Calculated properties

compound  space group  method  result
MgAl2TiO6  #123  SCAN  conventional cell volume (10 atoms) 92.22 Å³; volume per atom 9.222 Å³
NbMo  #65  r²SCAN+D3(BJ)  cell volume (4 atoms) 65.62 Å³; volume per atom 16.41 Å³